DFT results

Sc7TaB16 in P6/mmm, dilute Ta solute by DFT (r2SCAN) => enthalpy of solution of the dopant -3.09 eV, E_sol(dopant) at the solubility limit 0.07 eV, ΔV per solute atom -4.7 Å^3
SrCaS2 in P4/nmm, at 600 K by r2SCAN+rVV10 => lattice thermal conductivity (κ_l) along [100] 5.4 W m-1 K-1, lattice thermal conductivity κ_l in the b direction 5.4 W m-1 K-1, κ_ph ∥ c 3.5 W m-1 K-1
NbIrCu4 in F-43m by r2SCAN-L => volume 13 A^3/atom
AgScZr2 in Pmm2 by optB88-vdW (remark: doubtful: it includes the strain energy of another functional's geometry) => E_f -0.1 eV atom⁻¹
MgVP2O7 in P2_1/c by r2SCAN+U => V 3d PDOS per atom integrated over occupied states 3.4, centroid of the occupied V 3d PDOS (E_VBM = 0) -0.67 eV, P 3p PDOS per atom integrated over occupied states 1.0, centroid of the occupied P 3p PDOS (E_VBM = 0) -7.93 eV, O 2p PDOS per atom integrated over occupied states 4.9, centroid of the occupied O 2p PDOS (E_VBM = 0) -5.72 eV
TaFe2Al5 in I4/mmm by r2SCAN+SOC => orbital moment μ_L of Ta with magnetisation parallel to [1 −1 0] -0.014 μ_B
film of Y2BiO2(001) (I4/mmm) on RuP2(101) (Pnnm) by r2SCAN+rVV10 => shortest interatomic distance across the interface 2.85 Å, interfacial dipole -0.69 eV
LiAc4Ti3O12 in P-1 by r2SCAN+U shifted to the HSE06 gap => refractive index at 589 nm in a direction 39° from the b axis 1.96, RI at 589 nm (6° from the c axis) 2.52, n (λ = 589 nm, E at 40° to a) 2.85
CaMgGe in Pnma by HSE06+SOC => thermopower S (undoped, T = 900 K) -29 μV/K
Mn3Co4Pb in I4/mmm by DFT (PBEsol) => lowest zone-centre optic mode frequency (negative when imaginary) 126.3 cm-1
BaSrPtGa in R3m by r2SCAN+rVV10 => ρλ product along the least favorable axis 30.1 ×10⁻¹⁶ Ω m², spin polarization of the current -8 %
LaMg2GeSi in I4mm by DFT (r2SCAN) => Mg quadrupolar coupling constant C_Q (absolute value) 1.49 MHz, frequency of the uppermost Mg NQR line 0.402 MHz, electric field gradient V_zz at Ge 10.3 ×10²¹ V/m², asymmetry parameter of the electric field gradient at Ge 0.00, Ge quadrupolar coupling constant C_Q (absolute value) 48.7 MHz, frequency of the uppermost Ge NQR line 8.12 MHz
MgAgF4 in P2_1/c by hybrid DFT (HSE06) => calculated band gap E_g 0.0 eV
SrCaNp2O8 in C2/m by r2SCAN+U => ΔE_hull 48 meV per atom, volumetric mass density 7.59 g/cc
CaPtSi in P213, (110) surface, ending in half a plane of Ca over CaPtSi by DFT (r2SCAN) => directionally averaged tensile surface stress 0.4 N/m
Rb2ZrBr4Cl2 in I4/mmm by r2SCAN+rVV10 => E_f -2.0 eV atom⁻¹